Calculated properties

r²SCAN gives hexagonal SrRh6B4 [P6/mmm, No. 191] a shortest Rh–B bond length of 2.14 Å and a shortest Sr–Rh bond length of 3.16 Å.

r²SCAN gives tetragonal Rh5PtGa4 [P4/mmm, No. 123] a shortest Rh–Ga bond length of 2.51 Å and a shortest Rh–Pt bond length of 2.81 Å.

r2SCAN+rVV10 gives C12H11BrO2 [P21] a shortest C–H bond length of 1.08 Å, a shortest C–O bond length of 1.23 Å, a nearest-neighbour spacing d(C–C) of 1.36 Å and a shortest C–Br bond length of 1.90 Å.

r²SCAN predicts that tetragonal YRhPO [P4/nmm, No. 129] has a shortest Y–O bond length of 2.25 Å and a shortest Rh–P bond length of 2.34 Å.

r²SCAN predicts that tetragonal TiCo4Al5 [P4/mmm, No. 123] has a shortest Co–Al bond length of 2.45 Å and a shortest Ti–Al bond length of 2.83 Å.

r²SCAN gives monoclinic Sc4SbTeSe2 [P2/m, No. 10] a shortest Sc–Se bond length of 2.70 Å, a shortest Sc–Sb bond length of 2.90 Å and a shortest Sc–Te bond length of 2.97 Å.

r²SCAN gives MoCr3Rh4 [I4/mmm] a shortest Cr–Rh bond length of 2.67 Å and a shortest Mo–Rh bond length of 2.67 Å.

r²SCAN gives rhombohedral Gd2O3 [R-3c, No. 167] a shortest Gd–O bond length of 2.28 Å.

r²SCAN predicts that tetragonal TiNb2Au [P4/mmm, No. 123] has a nearest-neighbour spacing d(Nb–Nb) of 2.76 Å and a shortest Ti–Au bond length of 2.76 Å.

r²SCAN predicts that orthorhombic Sc6Co2Cu [Immm, No. 71] has a nearest-neighbour spacing d(Co–Co) of 2.19 Å, a shortest Sc–Co bond length of 2.50 Å and a shortest Sc–Cu bond length of 2.79 Å.

r2SCAN+U predicts that MgMo2O2(PO4)2 [P1] has a shortest P–O bond length of 1.51 Å, a shortest Mo–O bond length of 1.77 Å and a shortest Mg–O bond length of 1.95 Å.

r2SCAN+rVV10 gives rhombohedral Tl3Sc3TiSe8 [R-3m, No. 166] a shortest Ti–Se bond length of 2.61 Å, a shortest Sc–Se bond length of 2.69 Å and a shortest Tl–Se bond length of 3.23 Å.

r²SCAN predicts that monoclinic Ba8PtAg2Au [P2/m, No. 10] has a shortest Ba–Pt bond length of 3.16 Å, a shortest Ba–Au bond length of 3.28 Å and a shortest Ba–Ag bond length of 3.35 Å.

r²SCAN predicts that orthorhombic Y6Pt5Cu [Immm, No. 71] has a shortest Y–Pt bond length of 2.95 Å and a shortest Y–Cu bond length of 3.02 Å.

r²SCAN predicts that orthorhombic Ba2SrPt [Pnna, No. 52] has a shortest Sr–Pt bond length of 3.04 Å and a shortest Ba–Pt bond length of 3.10 Å.

r2SCAN+rVV10 gives KSrCuBr4 [P21/m] a shortest Cu–Br bond length of 2.40 Å, a shortest Sr–Br bond length of 3.03 Å and a shortest K–Br bond length of 3.21 Å.

r²SCAN gives BaCu3Ga [Imma] a nearest-neighbour spacing d(Cu–Cu) of 2.43 Å, a shortest Cu–Ga bond length of 2.45 Å and a shortest Ba–Cu bond length of 3.27 Å.

r2SCAN+rVV10 predicts that triclinic C14H10N2O4S [P-1, No. 2] has a shortest C–H bond length of 1.08 Å, a shortest O–N bond length of 1.23 Å, a nearest-neighbour spacing d(C–C) of 1.36 Å, a shortest C–N bond length of 1.40 Å and a shortest O–S bond length of 1.43 Å.

r2SCAN+rVV10 predicts that rhombohedral Ni2SbSe3 [R-3m, No. 166] has a shortest Ni–Se bond length of 2.36 Å and a shortest Ni–Sb bond length of 2.60 Å.

r²SCAN gives monoclinic Cu2Ag3Zn4 [C2/m, No. 12] a shortest Cu–Zn bond length of 2.51 Å and a shortest Cu–Ag bond length of 2.65 Å.

r2SCAN+rVV10 gives triclinic C24H24Cu2N6O12 [P-1, No. 2] a shortest H–O bond length of 0.99 Å, a shortest H–C bond length of 1.08 Å, a shortest N–O bond length of 1.24 Å, a shortest C–O bond length of 1.25 Å, a shortest N–C bond length of 1.33 Å and a shortest Cu–O bond length of 1.94 Å.

r²SCAN predicts that hexagonal Sr2Al3Ge [P-6m2, No. 187] has a nearest-neighbour spacing d(Al–Al) of 2.54 Å, a shortest Al–Ge bond length of 2.54 Å and a shortest Sr–Al bond length of 3.48 Å.

r²SCAN predicts that double perovskite Ba2MgReO6 has a shortest Re–O bond length of 1.93 Å, a shortest Mg–O bond length of 2.12 Å and a shortest Ba–O bond length of 2.86 Å.

r²SCAN gives tetragonal La3O4Te [P4/mmm, No. 123] a shortest La–O bond length of 2.30 Å and a shortest La–Te bond length of 3.84 Å.